First-principles data

With r2SCAN, we obtain for PdAuAl2 (P4/mmm, No. 123) a real relative permittivity (n² − k²) at 633 nm of -6.2 and an imaginary permittivity ε″ at 633 nm of 22.
With r2SCAN, we obtain for Ca2CuAu7 (P-4m2) an interband contribution to ε_2 at 3 eV of 9.6 and an interband contribution to ε_2 at 5 eV of 5.6.
With r2SCAN shifted to the HSE06 gap, we obtain for Tm3CuSiS7 (P63, No. 173) (remark: 4f levels left out) a lowest photon energy with direct absorption coefficient α_dir ≥ 1 μm⁻¹ of 3.41 eV, a calculated energy difference ΔE (absorption onset minus band gap) of 0.46 eV, a lowest photon energy with direct absorption coefficient α_dir ≥ 10 μm⁻¹ of 3.91 eV, an α_dir(589 nm) of 0.00 per μm and a limiting efficiency of a 0.5-micrometre-thick solar cell based on the direct absorption spectrum of 1.7 %.
With r2SCAN, we obtain for the (101) surface of TmFe2Si2 (I4/mmm) (ending in half a plane of Tm over Fe) (remark: 4f moments left out) a Fe magnetic moment (topmost sites, within atomic spheres) of 2.44 μB.
Calculations on AgAlTeS (Cc, No. 9) with HSEsol yield a calculated energy band gap of 2.36 eV.
Calculations on MgPtO3 (R3c) with r2SCAN yield a mass-specific isochoric heat capacity at 298 K of 0.335 J/(g K).
Calculations on KTlPbSe2 (C2/m) with r2SCAN+rVV10 yield an average volume per atom of 33.2 A^3/atom.
Calculations on a silicon-site vacancy (V_Si) in Sr3Ta6Si4O26 (P-62m, No. 189) with r2SCAN with HSE06 band edges yield a trap level E_t − E_v (2+/3+) of 1.57 eV, a trap depth E_c − E_t (2+/3+) of 3.14 eV, a trap level E_t − E_v (0/2+) of 1.79 eV and a trap depth E_c − E_t (0/2+) of 2.91 eV.
With r2SCAN+U, we obtain for AgMn3(CO3)4 (R32, No. 155) a fractional change in magnetic moment per fractional change in volume of 0.16 and a bulk modulus B of 94.8 GPa.
Calculations on GaPO4 (I-4, No. 82) with HSE06+BSE yield an E_B of the lowest-lying direct exciton of 1.405 eV, an E_opt (first bright exciton) of 6.139 eV and a n(589 nm) with excitonic effects of 1.607. Experiment gives GaPO4 (quartz type, P3121) a refractive index of 1.603 (at 589 nm).
With r2SCAN+rVV10, we obtain for tetragonal CuInSe2(101)/hexagonal ScAl3C3(0001) a work per unit area to separate the interface into two free surfaces of 1.69 J/m2, a shortest distance across the interface of 2.06 Å and an interfacial dipole of 2.32 eV.
With r2SCAN with HSE06 band edges, we obtain for the ZnO(0001)–NbS interface (remark: this method failed its lab check) a barrier height Φ_Bn of -0.19 eV and a barrier height Φ_Bp of 2.69 eV.